Computed values

Task: estimate the r2SCAN meta-GGA result for type-V clathrate Si [P63/mmc].
Answer: energy separation between the two highest valence bands 0.00 eV

Task: estimate the r2SCAN meta-GGA result for RbLi2Be2F7 [P21/c, #14].
Answer: energy separation between the two highest valence bands 0.00 eV

Task: estimate the r2SCAN+rVV10 result for ordered Rb0.5K0.5AlCl4 [R-3, #148].
Answer: energy separation between the two highest valence bands 0.00 eV

Q: What does r2SCAN meta-GGA give for K3LiSiO4 [P21/c, #14]?
A: The energy separation between the two highest valence bands is 0.00 eV.

Q: What does r2SCAN+rVV10 give for C12H12N2O5S [P-1]?
A: The energy separation between the two highest valence bands is 0.07 eV.

Task: estimate the r2SCAN+rVV10 result for FrRb2Ag3As2 [R-3m].
Answer: energy separation between the two highest valence bands 0.00 eV

Task: estimate the r2SCAN+rVV10 result for Rb2Li2P2Se6 [C2/m].
Answer: energy separation between the two highest valence bands 0.22 eV

Task: estimate the r2SCAN meta-GGA result for barium zinc fluoride (BaZnF4) [Cmc21, #36].
Answer: energy separation between the two highest valence bands 0.00 eV

Q: What does r2SCAN meta-GGA give for Sr6La2Al5Ta3O24 [R-3m, #166]?
A: The energy separation between the two highest valence bands is 0.04 eV.

Q: What does r2SCAN meta-GGA give for magnesium aluminium oxide spinel [Fd-3m, #227]?
A: The energy separation between the two highest valence bands is 0.00 eV.

Task: estimate the r2SCAN meta-GGA result for Ag2SnF6 [P42/mnm, #136].
Answer: energy separation between the two highest valence bands 0.00 eV

Task: estimate the r2SCAN+rVV10 result for Na2Hf(OH)6 [R-3].
Answer: energy separation between the two highest valence bands 0.00 eV

Q: What does r2SCAN+rVV10 give for ordered Cs0.5Rb1.5AgSb [Pm, #6]?
A: The energy separation between the two highest valence bands is 0.08 eV.

Task: estimate the r2SCAN+rVV10 result for PrH2Cl [R-3m, #166].
Answer: energy separation between the two highest valence bands 1.66 eV

Task: estimate the r2SCAN meta-GGA result for Li2ZnF4 [C2/m, #12].
Answer: energy separation between the two highest valence bands 0.00 eV

Q: What does r2SCAN meta-GGA give for AgCd2GaS4 [Pmn21]?
A: The energy separation between the two highest valence bands is 0.02 eV.